Calculated properties

crystal  space group  system  theory  remark  enthalpy of formation [eV per atom]
Li2Mn2(SO4)3  C2/c  -  r2SCAN+U  -  -1.94
BaMgF2  R-3m  -  SOGGA  -  -2.63
Cs5HBrF3  Cm  -  r2SCAN+D3(BJ)-ATM+SOC  doubtful: it includes the strain energy of another functional's geometry  -2.19
BaFeO3  P63/mmc  -  r2SCAN+U  -  -2.18
SrMgF4  P21  -  vdW-DF3-opt2  -  -3.90
SrScAg2  P4/mmm  -  MS-B86bl  -  -0.26
GePS  P2221  -  r²SCAN  -  -0.23
ordered Cs0.5Rb1.5PCl5  Pmm2  -  r²SCAN  -  -1.50
AgHg2AlSe4  I-42m  -  PBEsol  -  -0.38
Rb6PbCl8  R-3  -  r2SCAN+rVV10  -  -2.10
ordered Sc3Pd2Al0.5In0.5  I4/mmm  -  PET-OMat-S (machine-learned potential)  -  -0.74
Au0.762Pt0.238Al2  Fm-3m  random alloy  r²SCAN  -  -0.60
BaNi4In6  I-42m  -  r²SCAN  -  -0.26
PuCmFe4  R-3m  -  r²SCAN  -  0.02
Na2MgZrTe4  P2/m  -  r2SCAN+rVV10  -  -1.09
TlAg7Bi8F32  P4/mmm  -  r2SCAN0  -  -2.17
Sc2Au3P4  P-1  -  r2SCAN+rVV10  -  -0.71
NaRhSe2  R-3m  -  SCAN  -  -0.83
Pb4GeS4Se  R3m  -  SevenNet-l3i5 (machine-learned potential)  -  -0.47
Cs3AuHF  P21/m  -  r2SCAN+rVV10  -  -1.12
Sr2PaP3  Immm  -  r2SCAN+rVV10  -  -1.40
ordered Ba2SiSe3.5S0.5  Pm  -  PBEsol  -  -1.51
Y2Co3RuGe4  P-4m2  -  WC  doubtful: it includes the strain energy of another functional's geometry  -0.67
Mn2Ga2S5  P-3m1  -  r2SCAN+rVV10  not the ground state  -1.01